DFT results

At the r2SCAN level, CsPt₉CuSiAs₂ in Amm2, No. 38 shows a unit cell volume of 513.0 Å³ and a number of formula units Z of 2.
At the r2SCAN level, Y₂PdPtSb₂ in Pm, No. 6 shows a unit cell volume (24 atoms) of 569.8 Å³.
At the SCAN+rVV10 level, CdB₂O₃F₂ in P31m, No. 157 shows a volume of the conventional unit cell (Z = 1) of 72.30 Å³ and a volume per atom of 9.038 Å³.
According to MACE-MPA-0 (machine-learned potential), Nb2GaAl3 in R-3m has a conventional cell volume (hexagonal axes) of 288.6 Å³, a number of formula units Z of 3 and a volume per atom of 16.03 Å³.
According to r²SCAN+U, NaLiNiF₆ in P312, No. 149 has a unit cell volume of 104.0 Å³ and a number of atoms in the cell of 9.
According to PW91, Li₂TaNbO₆ in R3, No. 146 has a cell volume V (hexagonal axes, 30 atoms) of 344.5 Å³ and a volume per atom of 11.48 Å³.
At the PET-MAD-S 1.6 (machine-learned potential) level, Al₃InGa₂P₃As₃ in Cm, No. 8 shows a unit cell volume of 538.3 Å³ and a number of atoms in the cell of 24.
According to BEEF-vdW, CaMgAg₂Zn in F222, No. 22 has a conventional cell volume (Z = 4) of 458.5 Å³.
At the HSE06+D3 level, SrCu₂O₄ in Fmmm, No. 69 shows a unit cell volume (28 atoms) of 376.9 Å³.
At the r²SCAN+rVV10 level, Ti₃Te₄ in R3̄m, No. 166 shows a unit cell volume (hexagonal axes, Z = 3) of 542.0 Å³.
According to r²SCAN-L, YSc₄AlN₆ in P3̄m1, No. 164 has a cell volume V (12 atoms) of 136.4 Å³.
At the SevenNet-0 (machine-learned potential) level, SnPb₂SeTe₂ in Imm2, No. 44 shows a volume of the conventional unit cell (Z = 2) of 399.6 Å³ and a volume per atom of 33.30 Å³.
At the r2SCAN level, Cu₂SO₃ in P2₁/c, No. 14 shows a volume of the conventional unit cell (Z = 4) of 274.0 Å³.
According to LDA, CeB6 in Pm-3m has a cell volume of 66.84 Å³ and a number of atoms in the cell of 7.
At the HSE06 level, ScIn2Al2N5 in Cm shows a cell volume of 260.0 Å³ and a number of formula units Z of 2.
According to r2SCAN, Ba₂MgAu₃Ga₄ in P4̄m2, No. 115 has a unit-cell volume of 232.8 Å³ and a number of formula units Z of 1.